Calculated properties

Calculations on NiAgZn2 (space group R-3m, no. 166) with r2SCAN yield a d_NN(Ni–Zn) of 2.47 Å and a distance between nearest silver atoms of 2.76 Å.

With r2SCAN+rVV10, we obtain for WTeSe3I (space group P-1) a distance between nearest selenium atoms of 2.46 Å, a d_NN(Te–Se) of 2.54 Å, a d_NN(W–Se) of 2.55 Å and a d_NN(Se–I) of 3.04 Å.

With r2SCAN+U, we obtain for CrNbO4 (space group C2/m) a d_NN(Nb–O) of 1.79 Å and a d_NN(Cr–O) of 1.91 Å.

Calculations on RbMgTiF6 (space group Imma, no. 74) with r2SCAN+U yield a d_NN(Mg–F) of 1.93 Å, a d_NN(Ti–F) of 1.95 Å and a d_NN(Rb–F) of 2.93 Å.

With r2SCAN, we obtain for Rh5Ge2As (space group Pbam, no. 55) a d_NN(Rh–Ge) of 2.39 Å and a d_NN(Rh–As) of 2.41 Å.

Calculations on Cs4Re6Se13 (space group C2/c, no. 15) with r2SCAN+rVV10 yield a distance between nearest selenium atoms of 2.40 Å, a d_NN(Re–Se) of 2.50 Å and a d_NN(Cs–Se) of 3.39 Å.

Calculations on TlAgPuCl6 (space group P-31c, no. 163) with r2SCAN+U yield a d_NN(Pu–Cl) of 2.62 Å, a d_NN(Ag–Cl) of 2.75 Å and a d_NN(Tl–Cl) of 3.18 Å.

Calculations on Y3PdPtAgIn3 (space group P-6) with r2SCAN yield a d_NN(Ag–In) of 2.82 Å, a d_NN(Pd–In) of 2.86 Å, a d_NN(Pt–In) of 2.93 Å and a d_NN(Y–Pt) of 2.98 Å.

With r2SCAN, we obtain for MgMnCu4Ga2 (space group P4/mmm, no. 123) a d_NN(Cu–Ga) of 2.56 Å, a d_NN(Mn–Cu) of 2.56 Å and a d_NN(Mg–Cu) of 2.62 Å.

Calculations on Sc2Ag3Zn4 (space group P-3m1, no. 164) with r2SCAN yield a distance between nearest zinc atoms of 2.52 Å, a d_NN(Ag–Zn) of 2.69 Å and a d_NN(Sc–Zn) of 2.75 Å.

With r2SCAN, we obtain for Th4Pt3Au (space group Imm2, no. 44) a d_NN(Th–Pt) of 2.97 Å and a d_NN(Pt–Au) of 3.08 Å.

With r2SCAN, we obtain for Sr3Rh7Ga2 (space group R-3m, no. 166) a d_NN(Rh–Ga) of 2.51 Å, a distance between nearest rhodium atoms of 2.68 Å, a d_NN(Sr–Rh) of 3.15 Å and a d_NN(Sr–Ga) of 3.20 Å.